DFT results

compound	symmetry	system	functional	phonon contribution to the resistivity at room temperature along the best-conducting axis [μΩ cm]	electrical resistivity anisotropy ratio (max/min)	phonon-limited resistivity at 77 K from the Ziman formula (r2SCAN, including any spin-orbit correction) [μΩ cm]	r2SCAN phonon-limited temperature coefficient of resistivity α at room temperature with any correction for spin-orbit coupling [% per K]	electron transport relaxation time τtr at room temperature (Drude model, r2SCAN, incl. any SOC correction) [fs]	Drude plasma frequency from r2SCAN, SOC-corrected where applicable [eV]
ScCa4N3	R-3m, no. 166	spin-orbit: if heavy	r2SCAN	5.09	131.62	0.64	0.422	90.3	2.67
ordered NiIn0.5Ga0.5	Pmm2, no. 25	spin-orbit: if heavy	r2SCAN	3.17	10.12	1.17	0.365	23.2	5.17